Calculations on B4O3N2 (Cm) with r2SCAN+rVV10 yield a volume of the unit cell (Z = 2) of 167.8 Å³. With hybrid DFT (HSE06), we obtain for tetragonal CrPt2Zn (P4/mmm) a conventional cell volume of 57.99 Å³, a number of formula units Z of 1 and a volume per atom of 14.50 Å³. With r2SCAN+D4, we obtain for monoclinic Na2LaBiS4 (P2/m) a conventional cell volume (8 atoms) of 195.2 Å³. With r2SCAN+rVV10, we obtain for tetragonal FePt2Ni (I-4m2) a unit cell volume of 107.2 Å³ and a number of atoms in the cell of 8. With DFT (LDA), we obtain for CuAu-ordered Ga2PAs (P-4m2) a cell volume of 83.02 Å³ and a number of formula units Z of 1. Calculations on orthorhombic In2Te (Cmcm) with r2SCAN+SOC yield a unit cell volume of 368.2 Å³ and a number of formula units Z of 4. Calculations on cubic CrMn2Ni (Fm-3m) with DFT (r2SCAN) (remark: doubtful) yield a cell volume V (16 atoms) of 223.9 Å³. Calculations on orthorhombic iridium diselenide (Pnma) with r2SCAN0 yield a unit cell volume of 463.2 Å³ and a number of atoms in the cell of 24. With DFT (r2SCAN), we obtain for LuIn3 (Pm-3m) a conventional cell volume of 94.84 Å³, a number of atoms in the cell of 4 and a volume per atom of 23.71 Å³. Calculations on monoclinic Rb3CeEr2S6 (C2/m) with r2SCAN+rVV10 yield a unit cell volume of 657.8 Å³, a number of formula units Z of 2 and a volume per atom of 27.41 Å³. Calculations on monoclinic Mn3Mg3Se2Te4 (Cm) with DFT-PBEsol yield a unit cell volume of 708.9 Å³ and a number of atoms in the cell of 24. Calculations on monoclinic SnGe (P2/c) with PET-OMat-S (machine-learned potential) yield a cell volume V (4 atoms) of 95.68 Å³. Calculations on tetragonal NaScSn (P4/nmm) with DFT (r2SCAN) yield a unit-cell volume of 183.7 Å³, a number of formula units Z of 2 and a volume per atom of 30.62 Å³. With MACE-MPA-0 (machine-learned potential), we obtain for L12 Fe3Ni (Pm-3m) a unit cell volume (Z = 1) of 46.33 Å³. With MACE-MPA-0 (machine-learned potential), we obtain for trigonal In2AlAs2Sb (P3m1) a unit-cell volume of 176.1 Å³ and a number of atoms in the cell of 6. Calculations on rhombohedral octalithium plumbate (R-3) with DFT-PBE yield a cell volume V (hexagonal axes) of 443.0 Å³, a number of formula units Z of 3 and a volume per atom of 9.844 Å³.